Computed values

We ran DFT (r2SCAN) on ZrFeRh4Zn2 [P4/mmm] and found that its ρλ along the worst axis is 33.2 ×10⁻¹⁶ Ω m² and its charge-current spin polarization P_j is 21 %. We ran r2SCAN+rVV10 with HSE06 band edges on Al vacancy in Cu2InAlTe4 [I-4] (in the growth that favours it most) and found that its formation energy (E_F = E_g/2) is 1.06 eV. We ran DFT (r2SCAN) on YGaSi [P6_3/mmc] and found that its average net Bader charge per Y atom is 1.58 e, its average net Bader charge per Ga atom is -0.63 e and its average net Bader charge per Si atom is -0.95 e. When Hf3Pt4Sb4 [I-42m] is calculated with DFT (r2SCAN), the bulk modulus K is 128 GPa. We ran r2SCAN+U on CrSnIrO6 [P4_2nm] (for T = 600 K) and found that its lattice thermal conductivity along the a axis is 13 W m-1 K-1, its b-axis lattice thermal conductivity is 13 W m-1 K-1 and its c-axis phonon thermal conductivity k_ph is 16 W m-1 K-1. When I4/mcm Ta5Si3(110) on P63/mmc Pr(0001) is calculated with r2SCAN+rVV10, the interfacial work of separation is 3.14 J m-2, the shortest distance across the interface is 2.95 Å and the contact potential V_c is 0.75 eV. We ran DFT-LDA on Pb2CdSn3Se6 [C2/m] (remark: doubtful: it includes the strain energy of another functional's geometry) and found that its ΔH_f is -0.45 eV atom⁻¹. We ran r2SCAN and r2SCAN+rVV10 on cadmium indium selenide (CdIn2Se4) [I-42m] (remark: signs depend on the cell's orientation) and found that its electrooptic constant r41 is 4.06 pm/V and its electrooptic constant r63 is 4.05 pm/V. When KHg(CN)2Cl·H2O [Pnma] is calculated with DFT (r2SCAN), the r2SCAN E_g w/o SOC is 3.39 eV. When Ni5PdTe8 [F-43m] is calculated with DFT (r2SCAN), the J_s is 0.033 T and the spin polarization at the Fermi level is 7 %. When YPtAg [P-1] is calculated with DFT (r2SCAN), the imaginary part of the interband dielectric function at 0.5 eV is 50, the imaginary part of the interband dielectric function at 0.75 eV is 35, the imaginary part of the interband dielectric function at 1 eV is 30, the imaginary part of the interband dielectric function at 1.25 eV is 25, the imaginary part of the interband dielectric function at 1.5 eV is 18 and the imaginary part of the interband dielectric function at 2 eV is 12. We ran r2SCAN+rVV10 on cupric bromide (CuBr2) [C2/m] and found that its rms displacement of Cu along the a axis at 298 K is 0.184 Å, its rms displacement u_rms of Cu along [010] at T = 298 K is 0.114 Å, its square root of the c-axis mean-square displacement (MSD) of Cu at 298 K is 0.195 Å, its rms displacement of Br along the a axis at 298 K is 0.161 Å, its rms displacement u_rms of Br along [010] at T = 298 K is 0.122 Å and its square root of the c-axis mean-square displacement (MSD) of Br at 298 K is 0.164 Å. We ran r2SCAN+rVV10 on LiPb2GaBr6 [R3] and found that its average net Bader charge per Li atom is 0.91 e, its average net Bader charge per Pb atom is 1.22 e, its average net Bader charge per Ga atom is 0.66 e and its average net Bader charge per Br atom is -0.67 e. We ran r2SCAN+U+rVV10 on Rb2CuMnBr6 [I4/mmm] and found that its electronic DOS at the Fermi energy is 0.048 per eV per atom. When SrBePF [P4/nmm] is calculated with r2SCAN shifted to the HSE06 gap, the n(0) is 2.44, the high-frequency relative permittivity is 5.94, the n at 589 nm is 2.62, the long-wavelength birefringence is 0.237, the birefringence (λ = 589 nm) is 0.339 and the photon energy at which the direct absorption coefficient reaches 1 μm⁻¹ is 2.77 eV. We ran strained cells' stresses (r2SCAN+rVV10) on Cu2ZnGeTeS3 [Cm] (temperature: 900, carriers: electrons, doping: 19) and found that its longitudinal elastic stiffness given to AMSET is 120 GPa.